Calculated properties

Calculations on BeInAlSiN4 [Pc, monoclinic] with r²SCAN yield a magnetic moment of 0.00 μB per formula unit.
Calculations on LiHfI4 [P-1] with r2SCAN+rVV10 yield a total magnetic moment of 0.00 μB/formula unit.
With r²SCAN, we obtain for NaTl2ScF6 [Fm-3m, cubic] a magnetic moment of 0.00 μB/formula unit.
Calculations on K2HgCoF6 [C2/m] with r²SCAN yield a magnetic moment of 0.00 μB per formula unit.
Calculations on AcRu2As2 [I4/mmm, tetragonal] with r²SCAN yield a net moment of 0.00 μB/formula unit.
With r²SCAN, we obtain for CoIr [P63/mmc, hexagonal] a total spin moment per formula unit of 2.7 μB.
With r2SCAN+rVV10, we obtain for PdAlGe2Ir2Te3 [P21/c, monoclinic] a total spin moment of 0.00 μB/formula unit.
With r²SCAN, we obtain for Ca2MgN [P63/mmc, hexagonal] a magnetic moment per formula unit of 0.00 μB.
With PBEsol, we obtain for CoPt2Ni9 [P4/mmm, tetragonal] a M_tot per f.u. of 8.08 μB.
With r²SCAN, we obtain for LiRuSi [P4/nmm, tetragonal] a magnetic moment of 0.00 μB/formula unit.
With PBE, we obtain for Mn2NiP6 [Pnnm, orthorhombic] a M_tot per f.u. of 0.00 μB.
Calculations on Ba6PbO8 [Fm-3m] with r²SCAN yield a magnetic moment of 0.00 μB per formula unit.
Calculations on Hf6BeGe2 [P-62m, hexagonal] with r²SCAN yield a net moment per formula unit of 0.00 μB.
With r²SCAN, we obtain for ThRu3 [P63/mmc] (remark: the magnetic order is undecided) a magnetic moment per formula unit of 0.58 μB.
Calculations on CoCu [P-6m2, hexagonal] with optB86b-vdW yield a total spin moment per formula unit of 1.63 μB.
Calculations on Ca7NdAl4Ta4O24 [P1, triclinic] with r2SCAN+U (remark: 4f moments left out) yield a magnetic moment per formula unit of 0.00 μB.
Calculations on AgCdVF6 [P-31c, trigonal] with PBE+U (remark: another spin order may be lower) yield a magnetic moment per formula unit of 2.00 μB.
With r²SCAN, we obtain for FePtAgNi5 [P4/mmm, tetragonal] (remark: another spin order may be lower) a magnetic moment per formula unit of 7.02 μB.
Calculations on BaIrGe3 [I4mm] with r2SCAN+rVV10 yield a total magnetic moment per formula unit of 0.00 μB.
With r²SCAN, we obtain for CrP [P-6m2, hexagonal] a magnetic moment of 0.00 μB per formula unit.
Calculations on Mg2CrGaO5 [P63/mmc, hexagonal] with PBE+U (remark: another spin order may be lower) yield a magnetic moment of 3.00 μB per formula unit.
With r2SCAN+U, we obtain for Cu3WO6 [Pa-3, cubic] a net magnetic moment of 0.00 μB/formula unit.
With v2-sregTM, we obtain for FePt3Ni12 [P4/mmm, tetragonal] a magnetic moment of 12.36 μB/formula unit.
Calculations on NaPrRuH6 [P4/nmm, tetragonal] with GAM (remark: another spin order may be lower) yield a magnetic moment per formula unit of 2.00 μB.
With r²SCAN, we obtain for GdBrF2 [R-3m] (remark: the magnetic order is undecided) a magnetic moment of 7.0 μB per formula unit.
With r²SCAN, we obtain for Co(IO3)2 [P21, monoclinic] a total magnetic moment of 3.00 μB/formula unit.
Calculations on Nb2ON2F [C2/m, monoclinic] with r²SCAN yield a total spin moment of 0.00 μB per formula unit.
With r²SCAN, we obtain for LiCa6Ni2 [Immm, orthorhombic] a total magnetic moment of 0.00 μB per formula unit.
Calculations on LaAg4Zn2 [I4/mmm, tetragonal] with r²SCAN yield a magnetic moment of 0.00 μB per formula unit.
With r2SCAN+rVV10, we obtain for orthorhombic BaCl2 [Pnma, orthorhombic] a net moment of 0.00 μB/formula unit.
Calculations on antiperovskite Fe3ZnC with PBE yield a total magnetic moment per formula unit of 4.06 μB.
With r²SCAN, we obtain for TiGeO4 [P2/c, monoclinic] a net moment of 0.00 μB/formula unit.